At the perturbation theory (r2SCAN) level, trigonal hafnium selenide (HfSe₂) (space group P3̄m1, No. 164) (temperature: 600, bands: hse06, carriers: holes, doping: 19) shows an ε_inf specified in the AMSET settings of 9.5.

At the perturbation theory (r2SCAN) level, monoclinic magnesium mercury telluride (Mg₂HgTe₃) (space group Cc, No. 9) shows an ε_inf specified in the AMSET settings of 6.6.